According to MS-B86bl, a (11-20) slab of In3AlSb4 (P3m1, No. 156) (thickness t = 4.5 Å) has a calculated band gap of 1.54 eV.
At the r2SCAN level, Sr2CePtO6 (P21/c) shows a nearest neighbours (Pt–O) of 2.02 Å, a nearest neighbours (Ce–O) of 2.21 Å and a nearest neighbours (Sr–O) of 2.55 Å.
At the r2SCAN level, Mg4Rh3Pt (I4/mmm, No. 139) shows an interband ε2 (3 eV) of 8.2 and an interband ε2 (5 eV) of 5.5.
According to r2SCAN, the (100) surface of Tb3Ag3Ga8 (Immm) has a work function of 4.28 eV.
At the r2SCAN+rVV10 level, K2LiScCl6 (P21/c) shows an electron density of states mass of 9.3 m_e, an effective density of conduction states at 300 K of 7.1e+20 per cm³, a distance to the next conduction band of 0.00 eV, a hole mass of 3.1 m_e, a hole density of states mass of 8.1 m_e and an effective density of valence states at 300 K of 5.8e+20 per cm³.
According to r2SCAN, TlPbAs3S6 (Fdd2) has a distance to the next valence band of 0.00 eV.
According to r2SCAN+D3(BJ), C10H4N2S2 (P-1) (at 4 GPa) (remark: without LO-TO splitting) has a highest zone-center phonon of 3250 cm⁻¹.
According to r2SCAN+rVV10, BaGeS3 (P2_1/c, No. 14) has an electron density of states mass of 0.80 m_e, an effective density of conduction states at 300 K of 1.8e+19 per cm³, a distance to the next conduction band of 0.01 eV, a hole mass of 1.8 m_e, a hole density of states mass of 2.0 m_e and an effective density of valence states at 300 K of 7e+19 per cm³.
At the r2SCAN level, La3(TeO6)(BO3) (P6_3, No. 173) (remark: signs depend on the cell's orientation) shows a Pockels coefficient (r13) of -0.64 pm/V, a Pockels coefficient (r51) of -0.56 pm/V, a Pockels coefficient (r41) of 0.23 pm/V and a Pockels coefficient (r33) of -0.22 pm/V.
According to HSE06, a native Ho interstitial (Ho_i) in holmium tantalate (C2/c, No. 15) (remark: 4f levels left out) has a transition level above valence band (+3/+2) of 3.81 eV, a transition level below conduction band (+3/+2) of 1.91 eV, a transition level above valence band (+2/+1) of 4.17 eV and a transition level below conduction band (+2/+1) of 1.55 eV.
At the r2SCAN level, recoil-free γ-ray resonance absorption by tin-119 in CaPd4SnP2 (P4/mmm, No. 123) shows an isomer shift against CaSnO3 or SnO2 (Sn) of 1.74 mm/s, a quadrupole splitting (Sn) of -0.15 mm/s, a field gradient Vzz (Sn) of 1.87 ×10²¹ V/m² and a field gradient's asymmetry (Sn) of 0.00.
According to r2SCAN, Hf2InC MAX phase (P63/mmc) has a states at the Fermi level per eV per atom of its element (Hf 5d) of 0.37, a states at the Fermi level per eV per atom of its element (In 5s) of 0.029, a states at the Fermi level per eV per atom of its element (In 5p) of 0.10 and a states at the Fermi level per eV per atom of its element (C 2p) of 0.028.